crystal, symmetry, theory, result
Ba-Rh-Co-Sn compound BaRhCoSn2, "P4/nmm, no. 129", DFT (r2SCAN), unit cell volume 223.6 Å³; number of atoms in the cell 10
Li2LaPb, Fm-3m, DFT (PBEsol), unit cell volume (16 atoms) 352.7 Å³
Sr-Cd-Al compound SrCdAl4, "Cmmm, no. 65", DFT (PBEsol), unit cell volume 262.1 Å³; number of atoms in the cell 12
Ag-Ni-Au compound AgNi6Au, "P4/mmm, no. 123", PET-OMat-S (machine-learned potential), unit cell volume 99.84 Å³; number of atoms in the cell 8; volume per atom 12.48 Å³
ordered In0.5Ga0.5P0.25Sb0.75, "P3m1, no. 156", rVV10, unit cell volume (8 atoms) 251.1 Å³
Al2InB3Sb3As3, "Cm, no. 8", DFT (r2SCAN), unit cell volume 521.7 Å³; number of atoms in the cell 24
Eu2MgTcO6 (europium magnesium technetium oxide), "C2/m, no. 12", DFT (r2SCAN), unit cell volume 238.6 Å³; number of formula units Z 2
Ni5Ge2Al3, "P4/mmm, no. 123", PET-OMat-S (machine-learned potential), unit cell volume 123.9 Å³; number of formula units Z 1
AlYMg2, Fm-3m, OFR2, unit cell volume (Z = 4) 342.4 Å³
WGe2SiO8, C2, DFT (PBEsol), unit cell volume 400.6 Å³; number of atoms in the cell 24; volume per atom 16.69 Å³
Y23AgAl8O48 (yttrium silver aluminum oxide), "P1, no. 1", DFT (r2SCAN), unit cell volume (80 atoms) 1042 Å³
Li5Cr8Mo3O19 (lithium chromium molybdenum oxide), "P1, no. 1", r2SCAN+U, unit cell volume 345.8 Å³; number of atoms in the cell 35; volume per atom 9.880 Å³